Calculated properties

Crystal; Symmetry; Theory; Result
Ru-Ti-Sn compound Ru2TiSn; P63/mmc; r2SCAN+rVV10; "volume of the conventional unit cell 133.4 Å³; number of formula units Z 2"
CsO2Cl; Cmcm; DFT-r2SCAN; volume of the conventional unit cell (Z = 4) 368.1 Å³
AlB2-type YB2; -; DFT-r2SCAN; "volume of the conventional unit cell 36.42 Å³; number of atoms in the cell 3"
ZnAl2SiN4; I-42m; DFT-r2SCAN; unit cell volume (Z = 2) 165.1 Å³
BaNi3Se4; P-1; DFT-r2SCAN; volume of the unit cell (80 atoms) 1735 Å³
La2Ir3Al9; Cmcm; DFT-r2SCAN; cell volume (Z = 4) 977.2 Å³
Ti-Co-Ag compound Ti2CoAg; P4/mmm; DFT-r2SCAN; volume of the conventional unit cell (4 atoms) 60.88 Å³
BaPbZr2O6 (barium lead zirconium oxide); Amm2; BLYP; "conventional cell volume 312.9 Å³; number of formula units Z 2"
V-Pt compound VPt2; Cmcm; DFT-PBEsol; volume of the unit cell (12 atoms) 169.8 Å³
Ga2LuScO6 (gallium lutetium scandium oxide); Cm; MACE-MPA-0 (machine-learned potential); conventional cell volume (Z = 2) 243.7 Å³
ZnHfTe; P4/nmm; r2SCAN+rVV10; "volume of the unit cell 126.9 Å³; number of atoms in the cell 6"
Li2OsCl6; R-3; rVV10; cell volume V (hexagonal axes, 27 atoms) 564.7 Å³
Al-Cu compound Al2Cu; P-3m1; DFT-PBEsol; "unit cell volume 42.97 Å³; number of atoms in the cell 3"
Cs3AsO4; I-42m; DFT-r2SCAN; "unit cell volume 390.6 Å³; number of formula units Z 2; volume per atom 24.41 Å³"
ordered TiTa1.5Nb1.5C2; P3m1; optB88-vdW; "conventional cell volume 166.1 Å³; number of atoms in the cell 12"
NiAs (nickel arsenide); F-43m; PET-OMat-S (machine-learned potential); "unit cell volume 147.4 Å³; number of atoms in the cell 8; volume per atom 18.42 Å³"
Y2TiInN; P4/mmm; DFT-r2SCAN; cell volume (Z = 1) 100.2 Å³
Nb-Ru-Ni-Al compound NbRu2NiAl2; Amm2; r2SCAN+rVV10; "unit cell volume 164.1 Å³; number of atoms in the cell 12"
MgTl2SiTe4; I-42m; DFT (LDA); "cell volume 460.4 Å³; number of formula units Z 2; volume per atom 28.77 Å³"
Ti2C; R-3m; DFT-r2SCAN; unit cell volume (hexagonal axes, Z = 3) 118.7 Å³
Hg2NbMoSe4 (mercury niobium molybdenum selenide); Pmm2; optB88-vdW; unit-cell volume (8 atoms) 192.0 Å³
Hf5TaVC3 (hafnium tantalum vanadium carbide); P3m1; DFT-PBEsol; "unit cell volume 155.4 Å³; number of atoms in the cell 10"
ZnGaON; P3m1; DFT-r2SCAN; "volume of the conventional unit cell 92.64 Å³; number of atoms in the cell 8"
ordered ZnGeP0.5As1.5; C2; DFT-HSE06; volume of the unit cell (16 atoms) 353.2 Å³
Mn6Ni16Ge7 (manganese nickel germanide); Fm-3m; DFT-PBE; "conventional cell volume 1452 Å³; number of atoms in the cell 116; volume per atom 12.52 Å³"
Sr3MgFe2O6 (strontium magnesium iron oxide); P4/mmm; r2SCAN+rVV10; cell volume (12 atoms) 162.6 Å³
Re-Mn-Ir compound ReMn2Ir3; P4/mmm; DFT-r2SCAN; "cell volume V 84.00 Å³; number of atoms in the cell 6"
Na2TaNbO6 (sodium tantalum niobium oxide); Amm2; SevenNet-0 (machine-learned potential); "unit cell volume 344.7 Å³; number of formula units Z 2"
Ag-Ga compound AgGa; Pm-3m; DFT-PBEsol; "unit cell volume 33.88 Å³; number of atoms in the cell 2"
Pt-Rh-Ni-Al compound PtRhNiAl3; P4mm; DFT-r2SCAN; volume of the conventional unit cell (Z = 1) 78.81 Å³
SmCoGe2 (samarium cobalt germanide); Cmcm; DFT-r2SCAN; cell volume (Z = 4) 288.6 Å³
Ca2Eu2Bi2O (calcium europium bismuth oxide); I4/mmm; r2SCAN+rVV10; cell volume (Z = 2) 391.4 Å³